Task: estimate the r2SCAN result for Y4RuIr3 intermetallic in P4/mmm.
Answer: absorption of a small sphere in water (400 to 700 nm) 24 μm²/μm³ and absorption of a small sphere in water (700 to 1350 nm) 4.8 μm²/μm³

Q: What does r2SCAN give for Sr4Pt2Ga3 intermetallic in C2/m?
A: The resistivity times mean free path along worst axis is 47.6 ×10⁻¹⁶ Ω m².